| formula | symmetry | functional | result |
|---|---|---|---|
| tetragonal Hf2RhAu3 | P4mm, No. 99 | PBEsol | unit-cell volume (Z = 1) 105.3 Å³ |
| Li2AuSb | F-43m | LAK | unit-cell volume 293.7 Å³; number of formula units Z 4 |
| tetragonal GaBP2 | P-4m2, No. 115 | optB88-vdW | unit-cell volume 63.74 Å³; number of atoms in the cell 4; volume per atom 15.94 Å³ |
| tetragonal EuCuCoP2 | I-4m2, No. 119 | r2SCAN | unit-cell volume (Z = 2) 152.1 Å³ |
| orthorhombic Au4CuGa2 | Pbam, No. 55 | PBEsol | unit-cell volume 226.8 Å³; number of formula units Z 2 |
| PbSiGe2 | P3m1 | PET-OMat-S (machine-learned potential) | unit-cell volume 219.4 Å³; number of formula units Z 2; volume per atom 27.43 Å³ |
| orthorhombic MgHfIr2 | Immm, No. 71 | optPBE-vdW | unit-cell volume 131.1 Å³; number of formula units Z 2; volume per atom 16.38 Å³ |
| tetragonal BaGaAl | P4/nmm, No. 129 | PBEsol | unit-cell volume 160.2 Å³; number of formula units Z 2; volume per atom 26.70 Å³ |